C₁₄H₁₄O₃P₂S (space group No. 2)
functional: r²SCAN+rVV10
dNN(C–H): 1.08 Å
smallest carbon–carbon separation d_min: 1.39 Å
dNN(P–O): 1.48 Å
dNN(C–S): 1.81 Å

RhCdLa₂O₆ (space group No. 14)
functional: r²SCAN
dNN(Rh–O): 1.99 Å
dNN(Cd–O): 2.24 Å
dNN(La–O): 2.37 Å

C20H14Cl2 (space group P21/c)
functional: r²SCAN+rVV10
dNN(C–H): 1.08 Å
smallest carbon–carbon separation d_min: 1.37 Å
dNN(C–Cl): 1.74 Å

Ag5GaSn (space group C2/c)
functional: r²SCAN
dNN(Ag–Ga): 2.71 Å
dNN(Ag–Sn): 2.84 Å